First-principles data

hybrid DFT (HSE06) gives ThNI [P4/nmm] a computed band gap Eg of 3.87 eV.

r2SCAN+rVV10 gives CsAuCl3 [P-1] a computed band gap Eg of 0.61 eV.